| Compound | Space group | Method | Result |
|---|---|---|---|
| Gd₂InRu | P6₃cm, #185 | PBE+U | cell volume 580.3 Å³; number of formula units Z 6 |
| GaInN₂ | Pm, #6 | SevenNet-0 (machine-learned potential) | cell volume 221.3 Å³; number of atoms in the cell 16 |
| B₂OsV₂ | P4/mnc, #128 | PBE | cell volume 205.0 Å³; number of atoms in the cell 20; volume per atom 10.25 Å³ |
| Al₂InKSe₄ | I422, #97 | r2SCAN+rVV10 | cell volume 405.6 Å³; number of atoms in the cell 16 |
| CdTe₂Zn | R3m, #160 | bond-order (force field) | cell volume (hexagonal axes, 12 atoms) 368.0 Å³ |
| ErFe₃N₄ | Pmn2₁, #31 | r²SCAN | cell volume 363.5 Å³; number of formula units Z 4 |
| Ba₄Cd₂PSb₃ | Cm, #8 | r²SCAN | cell volume 729.5 Å³; number of formula units Z 2; volume per atom 36.48 Å³ |
| Fe₅Ir₁₂La₂ | R3̄m, #166 | r²SCAN | cell volume (hexagonal axes) 901.2 Å³; number of atoms in the cell 57 |
| rock-salt AsIn | Fm3̄m, #225 | PET-OMat-S (machine-learned potential) | cell volume (8 atoms) 190.0 Å³ |
| 1T-Se₂Sn | - | r2SCAN+rVV10 | cell volume (Z = 1) 78.99 Å³ |
| BaCu2O2 | I41/amd | PBE | cell volume 339.7 Å³; number of atoms in the cell 20; volume per atom 16.98 Å³ |
| fcc Ru | - | mBEEF | cell volume (4 atoms) 53.18 Å³ |
| O₁₀PdPtTe₄ | P1̄, #2 | rVV10 | cell volume 244.1 Å³; number of atoms in the cell 16 |
| CoLiO₈Se₂ | C2/m, #12 | r2SCAN+U | cell volume (Z = 2) 285.8 Å³ |
| RbAuI3 | C2/m | PBE | cell volume (Z = 4) 890.8 Å³ |
| RbCu3Cl4 | I222 | r²SCAN | cell volume (16 atoms) 398.1 Å³ |
| Th2S3 | Pnma | r2SCAN+D4 | cell volume (20 atoms) 464.8 Å³ |
| AlLuO₃ | Ia3̄, #206 | r²SCAN | cell volume 1795 Å³; number of atoms in the cell 160 |
| SrZrP2O8 | C2/m | r²SCAN | cell volume (24 atoms) 335.5 Å³ |
| BaHf₂KPb₂S₁₂TaTi | P1̄, #2 | r²SCAN | cell volume 929.6 Å³; number of formula units Z 2; volume per atom 23.24 Å³ |
| Hg₂MgTe₃ | I4̄m2, #119 | PET-OMAD-S (machine-learned potential) | cell volume (12 atoms) 410.1 Å³ |
| AlCu₅Ir | R3m, #160 | r²SCAN | cell volume (hexagonal axes, Z = 3) 262.1 Å³ |
| CaPd₂Sn | C2/m, #12 | HSE06 | cell volume 171.1 Å³; number of atoms in the cell 8 |
| famatinite Cu₃S₄Sb | I4̄2m, #121 | r²SCAN | cell volume 309.7 Å³; number of formula units Z 2 |
| Mg₂Nb₂Sc | I4/mmm, #139 | PBEsol | cell volume (10 atoms) 195.1 Å³ |
| Mn3PdAs | P-4m2 | PBEsol | cell volume (Z = 1) 88.70 Å³ |
| HfK₂PbTe₄ | P2/m, #10 | SevenNet-0 (machine-learned potential) | cell volume (Z = 1) 289.7 Å³ |
| BaZnF2Cl2 | R-3m | SevenNet-l3i5 (machine-learned potential) | cell volume (hexagonal axes) 443.9 Å³; number of formula units Z 3 |
| GaInP₂ | P3m1, #156 | r²SCAN | cell volume 91.74 Å³; number of atoms in the cell 4 |
| Ni | - | r²SCAN | cell volume 42.03 Å³; number of atoms in the cell 4 |
| perovskite KCoF3 | Pm-3m | LDA | cell volume (5 atoms) 61.25 Å³ |
| KO₃W | Pm3̄m, #221 | r2SCAN+rVV10 | cell volume 59.95 Å³; number of atoms in the cell 5 |